Calculated properties

In₃Ir₂Sr₃ (C2/m, no. 12) by r2SCAN => unscreened plasma energy of free electrons 3.29 eV, least unscreened plasma energy over polarisations 2.01 eV, lowest plasmon 11.13 eV, plasmonic quality −ε1/ε2 at 633 nm 0.33, sunlight absorbed by an opaque piece 43 %, daylight through a 10 nm film 40 %
GaAu₅Mg₂ (I4/mmm, no. 139) by r2SCAN => unscreened plasma energy of free electrons 7.22 eV, least unscreened plasma energy over polarisations 6.69 eV, plasmonic quality −ε1/ε2 at 633 nm 1.8, sunlight absorbed by an opaque piece 20 %, daylight through a 10 nm film 28 %, width of hyperbolic range 0.00 eV
MgHf3Ru2 (P4/mmm) by r2SCAN => unscreened plasma energy of free electrons 2.51 eV, lowest plasmon 13.03 eV, plasmonic quality −ε1/ε2 at 633 nm 0.02, sunlight absorbed by an opaque piece 44 %, daylight through a 10 nm film 20 %, width of hyperbolic range 0.00 eV
IrRuZr₆ (I4/mmm, no. 139) by r2SCAN => unscreened plasma energy of free electrons 3.92 eV, least unscreened plasma energy over polarisations 3.03 eV, lowest plasmon 13.09 eV, sunlight absorbed by an opaque piece 39 %, daylight through a 10 nm film 18 %, width of hyperbolic range 0.00 eV
Rh₃CaB₂ (P6/mmm, no. 191) by r2SCAN => unscreened plasma energy of free electrons 3.82 eV, least unscreened plasma energy over polarisations 3.40 eV, lowest plasmon 10.17 eV, plasmonic quality −ε1/ε2 at 633 nm 0.04, sunlight absorbed by an opaque piece 48 %, daylight through a 10 nm film 30 %
Y2PSe (R-3m) by r2SCAN => unscreened plasma energy of free electrons 4.58 eV, least unscreened plasma energy over polarisations 3.84 eV, lowest plasmon 1.80 eV, width of clear window above plasmon 0.45 eV, sunlight absorbed by an opaque piece 56 %, daylight through a 10 nm film 79 %
Mn₃VZr₂ (P6₃/mmc, no. 194) by r2SCAN => unscreened plasma energy of free electrons 2.73 eV, least unscreened plasma energy over polarisations 2.59 eV, lowest plasmon 9.37 eV, sunlight absorbed by an opaque piece 43 %, daylight through a 10 nm film 21 %, width of hyperbolic range 0.00 eV
Y₃GeOS (P2₁/m, no. 11) by r2SCAN => unscreened plasma energy of free electrons 2.31 eV, least unscreened plasma energy over polarisations 1.80 eV, lowest plasmon 14.77 eV, sunlight absorbed by an opaque piece 63 %, daylight through a 10 nm film 44 %, width of hyperbolic range 0.00 eV
Cu₂Pd₅Mg (I4/mmm, no. 139) by r2SCAN => unscreened plasma energy of free electrons 5.90 eV, least unscreened plasma energy over polarisations 5.39 eV, plasmonic quality −ε1/ε2 at 633 nm 0.62, sunlight absorbed by an opaque piece 32 %, daylight through a 10 nm film 29 %, width of hyperbolic range 0.00 eV
Au₆Mg (P4/mmm, no. 123) by r2SCAN => unscreened plasma energy of free electrons 6.36 eV, least unscreened plasma energy over polarisations 6.17 eV, plasmonic quality −ε1/ε2 at 633 nm 1.5, sunlight absorbed by an opaque piece 28 %, daylight through a 10 nm film 39 %, width of hyperbolic range 0.00 eV
Co₂MnV (Fm3̄m, no. 225) by r2SCAN => unscreened plasma energy of free electrons 3.82 eV, lowest plasmon 15.69 eV, sunlight absorbed by an opaque piece 41 %, daylight through a 10 nm film 10 %, mean interband ε2 from 800 to 2500 nm 25
Ta₂Te₃ (C2/m, no. 12) by r2SCAN+rVV10 => unscreened plasma energy of free electrons 1.69 eV, least unscreened plasma energy over polarisations 1.24 eV, lowest plasmon 19.10 eV, sunlight absorbed by an opaque piece 60 %, daylight through a 10 nm film 36 %, width of hyperbolic range 0.00 eV
AgPt₂Ca₄ (R3̄m, no. 166) by r2SCAN => unscreened plasma energy of free electrons 3.45 eV, least unscreened plasma energy over polarisations 3.32 eV, lowest plasmon 10.69 eV, plasmonic quality −ε1/ε2 at 633 nm 0.37, sunlight absorbed by an opaque piece 41 %, daylight through a 10 nm film 35 %
Ni₆Ca₂BP (R3̄m, no. 166) by r2SCAN => unscreened plasma energy of free electrons 2.51 eV, lowest plasmon 14.63 eV, plasmonic quality −ε1/ε2 at 633 nm 0.34, sunlight absorbed by an opaque piece 39 %, daylight through a 10 nm film 33 %, width of hyperbolic range 0.00 eV
InPd₂Ba₂ (C2/c, no. 15) by r2SCAN => unscreened plasma energy of free electrons 2.08 eV, least unscreened plasma energy over polarisations 1.44 eV, plasmonic quality −ε1/ε2 at 633 nm 0.35, sunlight absorbed by an opaque piece 45 %, daylight through a 10 nm film 39 %, mean interband ε2 from 800 to 2500 nm 35
ScYCa₂Te₄ (P2/m, no. 10) by r2SCAN+rVV10 => unscreened plasma energy of free electrons 3.64 eV, least unscreened plasma energy over polarisations 2.91 eV, lowest plasmon 15.43 eV, sunlight absorbed by an opaque piece 66 %, daylight through a 10 nm film 81 %, width of hyperbolic range 0.12 eV
Zn₂CuMg₈ (C2/m, no. 12) by r2SCAN => unscreened plasma energy of free electrons 6.44 eV, least unscreened plasma energy over polarisations 6.22 eV, lowest plasmon 11.39 eV, plasmonic quality −ε1/ε2 at 633 nm 1.4, sunlight absorbed by an opaque piece 18 %, daylight through a 10 nm film 17 %
Ir₂La₃ (R3̄, no. 148) by r2SCAN => unscreened plasma energy of free electrons 2.09 eV, lowest plasmon 11.54 eV, sunlight absorbed by an opaque piece 43 %, daylight through a 10 nm film 20 %, width of hyperbolic range 0.00 eV, mean interband ε2 from 800 to 2500 nm 39
YMg2Cu3 (P63/mmc) by r2SCAN => unscreened plasma energy of free electrons 4.73 eV, least unscreened plasma energy over polarisations 4.29 eV, lowest plasmon 11.72 eV, plasmonic quality −ε1/ε2 at 633 nm 1.2, sunlight absorbed by an opaque piece 31 %, daylight through a 10 nm film 41 %
τ-phase Ni₂₁Tm₂B₆ by r2SCAN => unscreened plasma energy of free electrons 2.79 eV, lowest plasmon 11.17 eV, plasmonic quality −ε1/ε2 at 633 nm 0.24, sunlight absorbed by an opaque piece 39 %, daylight through a 10 nm film 28 %, mean interband ε2 from 800 to 2500 nm 53
Ti4TaC5 (I4/m) by r2SCAN => unscreened plasma energy of free electrons 4.93 eV, lowest plasmon 11.70 eV, sunlight absorbed by an opaque piece 52 %, daylight through a 10 nm film 26 %, width of hyperbolic range 0.00 eV, mean interband ε2 from 800 to 2500 nm 8.3
Sn2TeSe2 (Immm) by r2SCAN+rVV10 => unscreened plasma energy of free electrons 3.77 eV, least unscreened plasma energy over polarisations 3.10 eV, lowest plasmon 15.94 eV, sunlight absorbed by an opaque piece 53 %, daylight through a 10 nm film 28 %, width of hyperbolic range 0.25 eV
IrMnHf₂ (Fm3̄m, no. 225) by r2SCAN => unscreened plasma energy of free electrons 2.74 eV, lowest plasmon 14.01 eV, sunlight absorbed by an opaque piece 47 %, daylight through a 10 nm film 18 %, mean interband ε2 from 800 to 2500 nm 23
GaLa₂Si₃ (Pmm2, no. 25) by r2SCAN => unscreened plasma energy of free electrons 4.59 eV, least unscreened plasma energy over polarisations 3.42 eV, lowest plasmon 13.67 eV, plasmonic quality −ε1/ε2 at 633 nm 0.54, sunlight absorbed by an opaque piece 39 %, daylight through a 10 nm film 36 %
InAs₃ (R3̄m, no. 166) by r2SCAN => unscreened plasma energy of free electrons 2.61 eV, least unscreened plasma energy over polarisations 2.33 eV, lowest plasmon 15.96 eV, sunlight absorbed by an opaque piece 53 %, daylight through a 10 nm film 19 %, width of hyperbolic range 0.00 eV
ZnPdIrZr (I4̄m2, no. 119) by r2SCAN => unscreened plasma energy of free electrons 4.82 eV, least unscreened plasma energy over polarisations 2.57 eV, lowest plasmon 14.32 eV, sunlight absorbed by an opaque piece 42 %, daylight through a 10 nm film 21 %, width of hyperbolic range 0.10 eV
PtRh₄La₂As₃ (P4̄m2, no. 115) by r2SCAN => unscreened plasma energy of free electrons 3.40 eV, least unscreened plasma energy over polarisations 2.62 eV, lowest plasmon 14.14 eV, sunlight absorbed by an opaque piece 45 %, daylight through a 10 nm film 27 %, width of hyperbolic range 0.00 eV
Ti₄CSb₂ (Pbam, no. 55) by r2SCAN => unscreened plasma energy of free electrons 2.81 eV, least unscreened plasma energy over polarisations 2.14 eV, lowest plasmon 17.93 eV, sunlight absorbed by an opaque piece 49 %, daylight through a 10 nm film 28 %, width of hyperbolic range 0.00 eV
CaRh4Ga6 (P-6m2) by r2SCAN => unscreened plasma energy of free electrons 4.14 eV, least unscreened plasma energy over polarisations 2.99 eV, lowest plasmon 14.85 eV, plasmonic quality −ε1/ε2 at 633 nm 0.34, sunlight absorbed by an opaque piece 33 %, daylight through a 10 nm film 24 %
Pd₄Sc₃Ca (R3̄m, no. 166) by r2SCAN => unscreened plasma energy of free electrons 5.37 eV, least unscreened plasma energy over polarisations 4.98 eV, lowest plasmon 10.65 eV, plasmonic quality −ε1/ε2 at 633 nm 0.81, sunlight absorbed by an opaque piece 36 %, daylight through a 10 nm film 49 %
Ag₆Mg₅ (Immm, no. 71) by r2SCAN => unscreened plasma energy of free electrons 6.77 eV, least unscreened plasma energy over polarisations 6.18 eV, lowest plasmon 8.03 eV, plasmonic quality −ε1/ε2 at 633 nm 1.9, sunlight absorbed by an opaque piece 15 %, daylight through a 10 nm film 29 %
Au4ZnAl2 (Pbam) by r2SCAN => unscreened plasma energy of free electrons 6.27 eV, least unscreened plasma energy over polarisations 6.05 eV, lowest plasmon 11.83 eV, plasmonic quality −ε1/ε2 at 633 nm 0.40, sunlight absorbed by an opaque piece 30 %, daylight through a 10 nm film 21 %